Computed values

formula  symmetry  functional  result
K2Ba2O3  R-3m  r2SCAN  cell volume V (hexagonal axes, Z = 3) 449.2 Å³; volume per atom 21.39 Å³
B2 CoAl  Pm3̄m  r2SCAN  unit cell volume 22.76 Å³; number of formula units Z 1
monoclinic Co₂SbAsTe₂  P2₁  r2SCAN  unit cell volume (Z = 2) 230.2 Å³
tetragonal Ba₂ScC₄  I4/mmm  TM  volume of the conventional unit cell 277.0 Å³; number of atoms in the cell 14; volume per atom 19.79 Å³
tetragonal TaCrIr₂  P4/mmm  r2SCAN  cell volume V 59.36 Å³; number of formula units Z 1
rock-salt SnS  Fm-3m  WC  unit cell volume (Z = 4) 193.1 Å³; volume per atom 24.13 Å³
HfNbSe2Te2  P-3m1  HSE06+D3(BJ)  unit cell volume 140.8 Å³; number of formula units Z 1; volume per atom 23.47 Å³
tetragonal SnOS  P4/nmm  LDA  cell volume V 91.62 Å³; number of formula units Z 2
orthorhombic Na₂CoSe₂  Ibam  r2SCAN+rVV10  unit-cell volume (20 atoms) 449.4 Å³
triclinic CeHf₃O₈  P1  r2SCAN  conventional cell volume (Z = 1) 141.6 Å³
rhombohedral PbBi₂Si₂O₈  R3̄m  r2SCAN+rVV10  volume of the conventional unit cell (hexagonal axes) 486.7 Å³; number of formula units Z 3
Nb5CN4  R-3m  vdW-DF3-opt2  cell volume (hexagonal axes, Z = 3) 323.9 Å³
rhombohedral Ti₂Se  R3m  r2SCAN+D4  unit cell volume (hexagonal axes) 156.4 Å³; number of formula units Z 3
Cd4S3Se  P-43m  PBE+D3  volume of the unit cell 208.2 Å³; number of formula units Z 1
α-Cd₃As₂  I4₁/acd  LAK  volume of the unit cell 4432 Å³; number of atoms in the cell 160
VMo2S3Se3  P3m1  PBE+D3(BJ)  volume of the conventional unit cell (9 atoms) 162.7 Å³